We ran SOGGA on Ce2Cu2O2TeS (space group Imma) (remark: another spin order may be lower) and found that its net moment per formula unit is 1.98 μB.